{"formula": "LiHg2(NO3)2", "sg": "C2/m", "xc": "r2SCAN meta-GGA", "energy above the convex hull [meV per atom]": 99, "cohesive energy [eV/atom]": 3.21, "N(E_F) [per eV per atom]": 0.04, "unrenormalized Sommerfeld coefficient γ_0 [mJ/(mol K²)]": 1.1, "density ρ [g/cc]": 5.75, "energy of formation including the spin-orbit interaction [eV/atom]": -0.559}
{"formula": "cubic AuCu4Sb", "sg": "F-43m, no. 216", "xc": "r2SCAN meta-GGA", "energy above the convex hull [meV per atom]": 108, "cohesive energy [eV/atom]": 3.51, "N(E_F) [per eV per atom]": 0.19, "unrenormalized Sommerfeld coefficient γ_0 [mJ/(mol K²)]": 2.70, "density ρ [g/cc]": 11.05, "energy of formation including the spin-orbit interaction [eV/atom]": 0.082}